Calculated properties

r²SCAN run on Li2TiSe3 in C2/m finished: E_above_hull = 0.0 meV/atom, cohesive energy (E_coh) = 3.93 eV/atom, density = 4.32 g/cc